Computed values

When InCoO3 (P63/mmc) is calculated with PW91, the unit cell volume is 115.5 Å³, the number of atoms in the cell is 10 and the volume per atom is 11.55 Å³.
We ran OFR2 on Cd₃ZnSeTe₃ (No. 25) and found that its unit cell volume is 248.3 Å³ and its number of atoms in the cell is 8.
We ran r2SCAN on BeCu₂Br₃Cl (No. 8) and found that its unit cell volume (Z = 2) is 320.3 Å³.
When NaSrAu₄ (No. 191) is calculated with PBEsol, the unit cell volume (Z = 1) is 133.1 Å³.
We ran r2SCAN on HfZr₃O₈ (No. 1) and found that its unit cell volume is 135.9 Å³, its number of formula units Z is 1 and its volume per atom is 11.33 Å³.
We ran optB88-vdW on BiInS₃ (No. 36) and found that its unit cell volume (20 atoms) is 553.9 Å³ and its volume per atom is 27.69 Å³.
We ran LDA on scheelite LaNbO₄ and found that its unit cell volume (24 atoms) is 321.2 Å³.
When Sr₃Rh₃Zn (No. 63) is calculated with r²SCAN+rVV10, the unit cell volume is 649.6 Å³ and the number of formula units Z is 4.